Hf5Os4Co in P4/mmm, tetragonal was studied in MACE-MPA-0 (machine-learned potential) (remark: without LO-TO splitting), where its highest-frequency Γ mode without LO–TO splitting equals 196 cm⁻¹.